Computed values

Calculations on Y3AsSe2 in Immm with phonons alone in r2SCAN, at 300 K yield a mean free path of electrons at 300 K in r2SCAN, with any correction for spin-orbit coupling of 7.3 nm and a phonon-limited resistivity at 300 K of 21.63 μΩ cm.

Calculations on ScHfGe4 in Amm2 with the Boltzmann equation for a metal (on r2SCAN's electron-phonon coupling, with PBEsol's spin-orbit correction) yield a mean free path of electrons at 300 K in r2SCAN, with any correction for spin-orbit coupling of 10.5 nm, a phonon-limited resistivity at 300 K of 19.42 μΩ cm, a resistivity at 300 K of a square wire 8 nm wide in r2SCAN, with any correction for spin-orbit coupling of 31.1 μΩ cm, a Drude lifetime of the electrons at 300 K in r2SCAN, with any correction for spin-orbit coupling of 13.0 fs, a ratio of the highest to the lowest resistivity by direction in r2SCAN, with any correction for spin-orbit coupling of 3.09 and a phonon-limited resistivity at 300 K along the best direction in r2SCAN, with any correction for spin-orbit coupling of 14.06 μΩ cm.

Calculations on tetragonal Nb3Se2 in I4/mmm with phonons alone in r2SCAN, at 300 K yield a mean free path of electrons at 300 K in r2SCAN, with any correction for spin-orbit coupling of 7.9 nm and a phonon-limited resistivity at 300 K of 27.54 μΩ cm.